| Compound | Space group | Theory | First-order pressure coefficient of the electronic gap [meV/GPa] | Computed change in band gap per unit volumetric strain [eV] | Computed direct-gap volume deformation potential a<sub>V</sub> [eV] | Inverse volume compressibility [GPa] |
|---|---|---|---|---|---|---|
| C<sub>7</sub>H<sub>13</sub>BF<sub>3</sub>N | #11 | r2SCAN+rVV10 | 201 | -2.61 | -2.81 | 13.0 |